First-principles data

Compound & Method & Remark & IPE barrier Φ$_{e}$ [eV] \\
\hline
SiO$_{2}$ in contact with Si(001), graded model & r2SCAN with dielectric-dependent hybrid r2SCAN band edges & the glass was annealed by switching bonds; doubtful; this method missed its lab check & 4.26 \\